intermetallic AgCo$_{4}$Ni$_{3}$ [P3m1, no. 156], (0001)-plane biaxial strain: -2.25%
functional: PBEsol+DMFT
γ: 84.96 mJ/(mol K²)

Ni$_{5}$GaP (nickel gallium phosphide) [P4/mmm, no. 123]
functional: PBEsol+DMFT
γ: 3.332 mJ/(mol K²)